First-principles data

crystal	symmetry	method	result
Pd8SnPb3	Pm, no. 6	PET-MAD-S 1.6 (machine-learned potential)	conventional cell volume (Z = 1) 213.1 Å³
CaMgAu4Sn2	R-3m, no. 166	r2SCAN meta-GGA	cell volume V (hexagonal axes, Z = 3) 505.0 Å³
Y4Zn3Al	R-3m	PET-MAD-S 1.6 (machine-learned potential)	conventional cell volume (hexagonal axes, Z = 3) 549.7 Å³; volume per atom 22.91 Å³
ZrSiC2	P6_3mc, no. 186	DFT (PBE)	volume of the unit cell 107.9 Å³; number of formula units Z 2
YMn4B4	P2/c, no. 13	r2SCAN meta-GGA	volume of the unit cell (Z = 2) 198.0 Å³
Ca4PtAg3	P4/mmm, no. 123	r2SCAN meta-GGA	conventional cell volume (8 atoms) 190.8 Å³
B4P3As	R3m, no. 160	DFT-LDA	unit-cell volume (hexagonal axes) 282.8 Å³; number of formula units Z 3; volume per atom 11.78 Å³
BiSbSe3	P2_1/m, no. 11	MACE-MPA-0 (machine-learned potential)	unit cell volume (Z = 2) 316.3 Å³
Ba2AuAl2	R-3m, no. 166	optB88-vdW	unit cell volume (hexagonal axes, 15 atoms) 524.6 Å³
ZnGa2Al4	P2_1/m, no. 11	r2SCAN meta-GGA	cell volume V 235.2 Å³; number of atoms in the cell 14; volume per atom 16.80 Å³
Ru2B3	P6_3/mmc, no. 194	SCAN	volume of the conventional unit cell (Z = 2) 92.33 Å³
Ta2O5	Pbam	DFT (PBEsol)	cell volume V (Z = 2) 243.6 Å³; volume per atom 17.40 Å³
TiIr	P4/mmm	r2SCAN meta-GGA	unit-cell volume 29.73 Å³; number of formula units Z 1
(SOCl2)2(Cl2)	P-1	r²SCAN+D4	cell volume V (10 atoms) 260.5 Å³; volume per atom 26.05 Å³
ScGa2N3	Imm2, no. 44	r2SCAN meta-GGA	volume of the conventional unit cell (36 atoms) 422.6 Å³
RbNaO	P4/nmm	DFT-LDA	volume of the conventional unit cell (6 atoms) 124.0 Å³; volume per atom 20.67 Å³
VSnSe4	P-1, no. 2	r²SCAN+D3(BJ)	volume of the conventional unit cell (6 atoms) 139.4 Å³
ordered Sr2.5Ca0.5SnO	I4/mmm, no. 139	r2SCAN meta-GGA	unit-cell volume (20 atoms) 528.7 Å³
InSe	C2/m	DFT-LDA	unit cell volume 665.4 Å³; number of formula units Z 12
SrBi3	Pm-3m, no. 221	PW91	unit-cell volume 131.9 Å³; number of atoms in the cell 4
MnIn22SiAs8Se24	Cm, no. 8	r²SCAN+rVV10	cell volume (Z = 2) 3236 Å³; volume per atom 28.89 Å³
Li2InAlS4	I-4, no. 82	MACE-MPA-0 (machine-learned potential)	cell volume V 348.0 Å³; number of formula units Z 2; volume per atom 21.75 Å³
CsPdF4	Imma, no. 74	r2SCAN meta-GGA	volume of the unit cell (24 atoms) 421.0 Å³; volume per atom 17.54 Å³
face-centered cubic Ar	-	rVV10	unit cell volume (4 atoms) 137.1 Å³; volume per atom 34.27 Å³
MnFeSi2	P2_1, no. 4	r2SCAN meta-GGA	unit cell volume 90.88 Å³; number of atoms in the cell 8
Mn2Pt6Zn	P4_2/mnm, no. 136	r2SCAN meta-GGA	volume of the conventional unit cell (Z = 2) 266.6 Å³; volume per atom 14.81 Å³
elpasolite Cs2KScCl6	-	r2SCAN meta-GGA	unit cell volume 1300 Å³; number of atoms in the cell 40
Ba3CaSb2O	P4/mmm, no. 123	MACE-MPA-0 (machine-learned potential)	unit-cell volume (Z = 1) 296.9 Å³
SnSi3	Pmma, no. 51	GFN1-xTB (tight binding)	cell volume 194.4 Å³; number of formula units Z 2
Fe4Pd3	I4/mmm	DFT (PBEsol)	unit cell volume (14 atoms) 181.3 Å³; volume per atom 12.95 Å³
Na3Ca2NpS6	C2/m, no. 12	r2SCAN meta-GGA	unit cell volume (Z = 2) 549.6 Å³
Ni3VAsO8	C2/m, no. 12	PBE+U	cell volume (Z = 4) 573.6 Å³